Q: What does r²SCAN+rVV10 give for tetragonal CdAl2GeAs4 [I-42m]?
A: The volume of the unit cell is 379.4 Å³, the number of atoms in the cell is 16 and the volume per atom is 23.71 Å³.

Task: estimate the DFT (r2SCAN) result for cubic Hf2PtCu [Fm-3m].
Answer: volume of the unit cell 280.6 Å³ and number of formula units Z 4

Q: What does DFT-PBEsol give for monoclinic Co3Se4?
A: The volume of the unit cell (14 atoms) is 214.1 Å³.

Task: estimate the HSE12 result for cubic MgNbZn2 [Fm-3m].
Answer: volume of the unit cell 261.2 Å³ and number of formula units Z 4

Q: What does r²SCAN+rVV10 give for cubic Ba2HgTeO6 [Fm-3m]?
A: The volume of the unit cell is 599.2 Å³ and the number of formula units Z is 4.

Q: What does PBE0 give for CdI2-type VCl2 [P-3m1]?
A: The volume of the unit cell is 76.02 Å³ and the number of formula units Z is 1.

Task: estimate the PET-MAD-S 1.6 (machine-learned potential) result for monoclinic MgCdZnTeSe2 [C2].
Answer: volume of the unit cell 669.2 Å³ and number of atoms in the cell 24

Task: estimate the non-SCC DFTB+LJ (tight binding) result for β-SiC.
Answer: volume of the unit cell (Z = 4) 91.41 Å³